Compound & Space group & Theory & Unit-cell volume [Å³] & Number of atoms in the cell \\
\hline
calcium oxide & P6$_{3}$/mmc, no. 194 & PET-MAD-S 1.6 (machine-learned potential) & 55.09 & 4 \\